r2SCAN predicts that Ga7AlSb8 [F-43m] has a temperature coefficient of the valence band edge at room temperature (fixed lattice) of 0.14 meV/K, a zero-point renormalization of the valence band maximum at fixed lattice parameters of 14 meV and a valence band edge shift at room temperature (fixed lattice) of 45 meV.

r2SCAN gives GaAlSb2 [P-4m2] a temperature coefficient of the valence band edge at room temperature (fixed lattice) of 0.15 meV/K, a zero-point renormalization of the valence band maximum at fixed lattice parameters of 18 meV and a valence band edge shift at room temperature (fixed lattice) of 51 meV.

r2SCAN gives Mg(HSeO3)2 [P21/c] a conduction band edge slope dE_c/dT at room temperature with fixed lattice parameters of -0.67 meV/K, a fixed-lattice zero-point renormalisation of the conduction band edge of -398 meV and a CBM renormalization at room temperature without thermal expansion of -508 meV.

r2SCAN predicts that zinc-blende GaP [F-43m] has a temperature coefficient of the valence band edge at room temperature (fixed lattice) of 0.14 meV/K, a zero-point renormalization of the valence band maximum at fixed lattice parameters of 31 meV and a valence band edge shift at room temperature (fixed lattice) of 58 meV.

r2SCAN predicts that chalcopyrite CuAlS2 [I-42d] has a temperature coefficient of the valence band edge at room temperature (fixed lattice) of 0.05 meV/K, a zero-point renormalization of the valence band maximum at fixed lattice parameters of 43 meV and a valence band edge shift at room temperature (fixed lattice) of 46 meV.

r2SCAN predicts that Ga1 O3 Sc1 [C2/c] has a conduction band edge slope dE_c/dT at room temperature with fixed lattice parameters of -0.30 meV/K, a fixed-lattice zero-point renormalisation of the conduction band edge of -203 meV and a CBM renormalization at room temperature without thermal expansion of -250 meV.

r2SCAN predicts that Bi1 Er1 Se3 [P2$_1$/m] has a temperature coefficient of the valence band edge at room temperature (fixed lattice) of 0.15 meV/K, a zero-point renormalization of the valence band maximum at fixed lattice parameters of 46 meV and a valence band edge shift at room temperature (fixed lattice) of 77 meV.

r2SCAN predicts that O6 Sc2 W1 [P4$_2$/mnm] has a conduction band edge slope dE_c/dT at room temperature with fixed lattice parameters of -0.07 meV/K, a fixed-lattice zero-point renormalisation of the conduction band edge of -251 meV and a CBM renormalization at room temperature without thermal expansion of -253 meV.

r2SCAN gives Y2(CN2)3 [C2/m] a conduction band edge slope dE_c/dT at room temperature with fixed lattice parameters of -0.10 meV/K, a fixed-lattice zero-point renormalisation of the conduction band edge of -156 meV and a CBM renormalization at room temperature without thermal expansion of -165 meV.

r2SCAN gives MgTa2O6 [P42/mnm] a conduction band edge slope dE_c/dT at room temperature with fixed lattice parameters of 0.06 meV/K, a fixed-lattice zero-point renormalisation of the conduction band edge of -224 meV and a CBM renormalization at room temperature without thermal expansion of -200 meV.

r2SCAN predicts that Mg3MoN4 [Pmn21] has a conduction band edge slope dE_c/dT at room temperature with fixed lattice parameters of -0.24 meV/K, a fixed-lattice zero-point renormalisation of the conduction band edge of -230 meV and a CBM renormalization at room temperature without thermal expansion of -269 meV.

r2SCAN predicts that Sc6WO12 [R-3] has a temperature coefficient of the valence band edge at room temperature (fixed lattice) of 0.36 meV/K, a zero-point renormalization of the valence band maximum at fixed lattice parameters of 269 meV and a valence band edge shift at room temperature (fixed lattice) of 324 meV.

r2SCAN gives Ca2 N2 Zn1 [I4/mmm] a temperature coefficient of the valence band edge at room temperature (fixed lattice) of 0.09 meV/K, a zero-point renormalization of the valence band maximum at fixed lattice parameters of 89 meV and a valence band edge shift at room temperature (fixed lattice) of 99 meV.